{"formula": "LiPdCu", "sg": "Imma, orthorhombic", "xc": "LAK", "volume of the conventional unit cell [Å³]": 191.6, "number of formula units Z": 4}
{"formula": "Ni5FeCo4", "sg": "P4/mmm, tetragonal", "xc": "SevenNet-l3i5 (machine-learned potential)", "volume of the conventional unit cell (10 atoms) [Å³]": 110.3, "volume per atom [Å³]": 11.03}
{"formula": "Ca2CdAl7", "sg": "P4mm, tetragonal", "xc": "HSE06", "volume of the conventional unit cell (Z = 1) [Å³]": 214.6}
{"formula": "YNi7Al4", "sg": "Pm, monoclinic", "xc": "HSE06", "volume of the conventional unit cell (Z = 1) [Å³]": 156.5, "volume per atom [Å³]": 13.04}
{"formula": "TaNb2P3", "sg": "Imm2, orthorhombic", "xc": "PBEsol", "volume of the conventional unit cell (Z = 4) [Å³]": 372.7}
{"formula": "ordered HfTa0.5Nb0.5C2", "sg": "Pmm2, orthorhombic", "xc": "vdW-DF3-opt1", "volume of the conventional unit cell [Å³]": 93.10, "number of atoms in the cell": 8}
{"formula": "Li6Ni13Si6O32", "sg": "P-1", "xc": "r2SCAN+U", "volume of the conventional unit cell [Å³]": 509.0, "number of formula units Z": 1}
{"formula": "LaRu2GeSi", "sg": "I4mm", "xc": "r²SCAN", "volume of the conventional unit cell (Z = 2) [Å³]": 183.2}
{"formula": "Pd4SiGe3", "sg": "Pm, monoclinic", "xc": "PET-OMat-S (machine-learned potential)", "volume of the conventional unit cell [Å³]": 129.9, "number of formula units Z": 1}
{"formula": "Sc2GaAlO6", "sg": "P-6m2, hexagonal", "xc": "PBE", "volume of the conventional unit cell [Å³]": 109.9, "number of formula units Z": 1}
{"formula": "NbOI2Cl", "sg": "C2, monoclinic", "xc": "r2SCAN+rVV10", "volume of the conventional unit cell (20 atoms) [Å³]": 579.6, "volume per atom [Å³]": 28.98}
{"formula": "ordered Mg0.2Hg0.8O", "sg": "R3m, rhombohedral", "xc": "SevenNet-l3i5+D3(BJ) (machine-learned potential)", "volume of the conventional unit cell (hexagonal axes, 30 atoms) [Å³]": 502.8, "volume per atom [Å³]": 16.76}
{"formula": "Zr6Al2GaN3", "sg": "C2/m, monoclinic", "xc": "SevenNet-0 (machine-learned potential)", "volume of the conventional unit cell (Z = 2) [Å³]": 399.6}
{"formula": "FePS3 (iron thiophosphate)", "sg": "C2/m, monoclinic", "xc": "r2SCAN+rVV10", "volume of the conventional unit cell (20 atoms) [Å³]": 386.2}
{"formula": "Li2SrSiO4 (lithium strontium orthosilicate)", "sg": "I-42m, tetragonal", "xc": "SOGGA11", "volume of the conventional unit cell (16 atoms) [Å³]": 182.5, "volume per atom [Å³]": 11.40}
{"formula": "pyrochlore lanthanum cerate", "xc": "r2SCAN+rVV10", "volume of the conventional unit cell [Å³]": 1387, "number of atoms in the cell": 88}
{"formula": "SBr", "sg": "Aea2, orthorhombic", "xc": "rVV10", "remark": "doubtful: it relaxed to a cell whose proportions differ from the given one's by over 8%", "volume of the conventional unit cell [Å³]": 452.9, "number of atoms in the cell": 16}
{"formula": "Sc2CBr", "sg": "P63/mmc, hexagonal", "xc": "r²SCAN", "volume of the conventional unit cell [Å³]": 135.8, "number of atoms in the cell": 8}
{"formula": "RhCu3Al3", "sg": "R3m, rhombohedral", "xc": "r²SCAN", "volume of the conventional unit cell (hexagonal axes, 21 atoms) [Å³]": 279.7}
{"formula": "ordered Hf0.5Ti0.5V5", "sg": "C2/m, monoclinic", "xc": "r²SCAN", "volume of the conventional unit cell (24 atoms) [Å³]": 343.4, "volume per atom [Å³]": 14.31}
{"formula": "MnCuIn2", "sg": "P4/mmm, tetragonal", "xc": "r²SCAN", "volume of the conventional unit cell [Å³]": 70.13, "number of formula units Z": 1}
{"formula": "In5Ga3Te3Se5", "sg": "Cm", "xc": "LDA", "volume of the conventional unit cell [Å³]": 919.8, "number of formula units Z": 2}
{"formula": "KAlSeTe", "sg": "I212121, orthorhombic", "xc": "r2SCAN+SOC", "volume of the conventional unit cell [Å³]": 523.4, "number of formula units Z": 4, "volume per atom [Å³]": 32.71}
{"formula": "Sn2SSe3", "sg": "P21/m, monoclinic", "xc": "PET-OMAD-S+D3(BJ) (machine-learned potential)", "remark": "doubtful: it relaxed to a cell whose proportions differ from the given one's by over 8%", "volume of the conventional unit cell [Å³]": 274.2, "number of formula units Z": 2, "volume per atom [Å³]": 22.85}